Calculated properties

r²SCAN with HSE06 band edges gives the $\mathrm{V_{Zn}}$ defect in strontium zinc palladium oxide Sr$_{3}$ZnPdO$_{6}$ (R-3c) (in the growth that favours it most) a formation energy with Fermi level in mid gap of 1.50 eV.
r²SCAN+rVV10 with HSE06 band edges gives the $\mathrm{Na_{i}}$ defect in potassium sodium telluride KNaTe (Pnma) (in the growth that favours it most) a formation energy with Fermi level in mid gap of 0.12 eV.